{"compound": "Sr₃Zn₂Sb₄", "space_group": "C2/m", "method": "r²SCAN+rVV10", "average volume of strontium atoms by Bader partitioning [Å3]": 20.4, "average volume of zinc atoms by Bader partitioning [Å3]": 18.4, "average volume of antimony atoms by Bader partitioning [Å3]": 42.1}
{"compound": "CuHg2GaTeSe2S", "space_group": "P1", "method": "r2SCAN meta-GGA", "average volume per atom [Å^3/atom]": 25.9}
{"compound": "In3Al2P3As2", "space_group": "Imm2", "system": "(100) surface, 4.1 Å film", "method": "HSE06 hybrid DFT", "calculated minimum direct energy gap [eV]": 2.338}
{"compound": "Ba₆TeSe₂S₃", "space_group": "C2/m", "method": "r²SCAN+rVV10", "effective mass of electrons [mₑ]": 0.43}
{"compound": "YPt2In5", "space_group": "Immm", "method": "r2SCAN meta-GGA", "E_f [eV/atom]": -0.58}
{"compound": "cubic PrAlO₃", "method": "r2SCAN meta-GGA", "elastic stiffness constant C11 [GPa]": 379, "elastic stiffness constant C12 [GPa]": 136, "elastic stiffness constant C44 [GPa]": 177}
{"compound": "AcCuSbH", "space_group": "P3m1", "method": "r2SCAN meta-GGA", "ΔE_hull [meV/atom]": 0.0, "E_coh per atom [eV/atom]": 3.94, "mass per unit volume [g/cm^3]": 8.35, "spin-orbit-corrected formation energy per atom [eV/atom]": -0.867}
{"compound": "AuCrS₂", "space_group": "P2/c", "method": "PET-OMat-S (machine-learned potential)", "remark": "not the ground state", "bulk modulus B_0 [GPa]": 79}
{"compound": "Sr₂Ge₂Si", "space_group": "P4₁2₁2", "method": "r2SCAN meta-GGA", "mass per unit volume [g/cm^3]": 4.15, "energy relative to competing phases [meV/atom]": -25, "E_coh per atom [eV/atom]": 3.82, "DOS at E_F [per eV per atom]": 0.19}
{"compound": "amorphous Si₀.₁B₀.₇₈H₀.₁₂ (ρ = 2.146 g/cm³)", "method": "r²SCAN+rVV10", "remark": "a learned potential made the glass", "calculated pressure [GPa]": -0.5}
{"compound": "Li₆Br₅Cl", "space_group": "C2/m", "method": "r²SCAN+SOC", "spin-orbit-induced spin splitting in the valence band [meV]": 0.00, "valence-band spin-splitting strength α_v [eV Å]": 0.00, "conduction-electron spin splitting [meV]": 0.00, "conduction band spin splitting parameter α_c [eV Å]": 0.00}
{"compound": "ordered Ba₀.₅Sr₀.₅MgZnP₂", "space_group": "P2₁/m", "method": "r²SCAN+rVV10", "bulk modulus B_0 [GPa]": 60}